Crystal  Space group  System  lab value  Method  Remark  Result
Ca₃Au₈Sb  R3m  -  -  r2SCAN  -  hyperbolic window width 0.00 eV; mean ε2 over 800–2500 nm (interband only, no Drude term) 52
CaSb₂O₄  I4/mmm  -  -  LDA  -  conduction-band effective mass 0.32 m0
CoS  P6₃/m  -  -  r2SCAN  -  worst-axis ρ_0λ 282 ×10⁻¹⁶ Ω m²
Sc₅Te₄  I4/m  -  -  r²SCAN+rVV10  the magnetic order is undecided  largest atomic magnetic moment 0.63 μ_B; spontaneous magnetization 0.21 T; magnitude of the spin polarisation P at the Fermi energy 29 %; E(lowest non-FM order) − E(FM) 4 meV per magnetic atom
C10H10ClNO4  P21/m  -  -  r²SCAN+rVV10  -  elastic constant C44 8.2 GPa; elastic constant C55 6.0 GPa; elastic constant C66 6.0 GPa; elastic constant C15 1.2 GPa; elastic constant C25 3.4 GPa; elastic constant C35 2.9 GPa
PtSnS  P2₁3  -  -  r2SCAN  -  energy separation ΔE to the next valence band 0.20 eV
rh-In₂O₃  -  (112̄0) biaxial strain, ε = -1.5%  unstrained In2O3 (Ia-3): optical gap 3.7 eV  PBEsol  -  calculated lowest direct band-gap energy E_dir 1.214 eV
ZnBeTe2  Pmn21  Te on Zn's site, in the growth that favours it most  -  r²SCAN+rVV10 with HSE06 band edges  -  E_form (E_F at midgap) 2.40 eV
MgBeSn2P4  I-4  P vacancy  -  r²SCAN with HSE06 band edges  -  number of unpaired spins in charge state +1 0.00; number of unpaired spins in charge state 0 1; number of unpaired spins in charge state -1 0.00
CdSb2F12  P-1  -  -  r²SCAN+rVV10  -  depth of the monolayer conduction band minimum below the vacuum level 6.04 eV; layer thickness d (between outermost atomic centres) 7.53 Å; bulk interlayer spacing 8.22 Å; minimum interatomic separation between neighbouring layers 2.81 Å
SrHfO3  Cmcm  electrons  -  HSE06 + SOC  -  maximum PF/τ at 300 K with a Seebeck coefficient of at least 100 μV/K in magnitude 4.4 ×10¹⁰ W/(m K² s); maximum PF/τ at 600 K with a Seebeck coefficient of at least 100 μV/K in magnitude 19 ×10¹⁰ W/(m K² s)
cubic Y₂O₃  Ia3̄  Ge-for-Y substitution next to the O vacancy  -  HSE06  some electrons of Ge_Y(-3) may be the host's own  E_b for Ge_Y[−3] + V_O[0] -> (Ge_Y–V_O)[−3] (isolated defects minus complex) 1.88 eV
V₃IrN  Pm3̄m  using the Fe₃IrN cell parameters  -  PBEsol+DMFT  -  largest local d moment surviving at long times in the paramagnet 0.184 μ_B; maximum instantaneous local moment of a d shell 1.804 μ_B; quasiparticle mass enhancement 1.267
Sc2TeO6  P321  -  -  r2SCAN  -  Fröhlich polaron constant α of conduction electrons 2.34; stabilisation energy of the electron polaron 191 meV; polaron mass for electrons 1.5 m0; ⟨ħω_LO⟩ 79 meV
BaLaNiS₃  Cmcm  -  -  r²SCAN+rVV10  -  net magnetic moment μ 0.00 Bohr magnetons per atom
CaIn₂S₃O  Cm  -  -  DD-RSH-CAM  -  calculated lowest direct band-gap energy E_dir 3.107 eV